{"formula": "tetragonal RuTiSr2S6", "sg": "I4/m", "xc": "MACE-MPA-0 (machine-learned potential)", "cell volume V (Z = 2) [Å³]": 415.9, "volume per atom [Å³]": 20.80}
{"formula": "cubic BiPtGd", "sg": "F-43m", "xc": "SevenNet-0+D3(BJ) (machine-learned potential)", "cell volume V (Z = 4) [Å³]": 300.1}
{"formula": "tetragonal BaGeAs2", "sg": "I-42d", "xc": "DFT-r2SCAN", "unit cell volume [Å³]": 456.0, "number of formula units Z": 4}
{"formula": "Li2CdNb2O7", "sg": "I4/mmm", "xc": "MACE-MPA-0 (machine-learned potential)", "volume of the conventional unit cell [Å³]": 295.8, "number of atoms in the cell": 24, "volume per atom [Å³]": 12.33}
{"formula": "orthorhombic ZrHfY2Sb2", "sg": "Immm", "xc": "SevenNet-0 (machine-learned potential)", "cell volume [Å³]": 303.9, "number of formula units Z": 2}
{"formula": "CuPt-ordered Ga2AsP", "xc": "DFT-r2SCAN", "unit cell volume (hexagonal axes) [Å³]": 257.6, "number of formula units Z": 3}
{"formula": "AuBO2", "sg": "R32", "xc": "DFT-PBE", "cell volume (hexagonal axes) [Å³]": 1253, "number of atoms in the cell": 36, "volume per atom [Å³]": 34.81}
{"formula": "tetragonal CdCs2IBr3", "sg": "P4/nmm", "xc": "r²SCAN+rVV10", "cell volume V (14 atoms) [Å³]": 554.5}